First-principles data

| Crystal | Space group | Theory | dν/dP of the highest-wavenumber mode [cm-1/GPa] | Mode Grüneisen parameter of the highest-frequency phonon | Minimum Grüneisen coefficient of vibrational modes with wavenumbers of at least 50 cm-1 | Bulk modulus of elasticity [GPa] |
|---|---|---|---|---|---|---|
| tetragonal CuFe2InSe4 | I-42m, #121 | r²SCAN | 7.5 | 2.03 | -2.2 | 61 |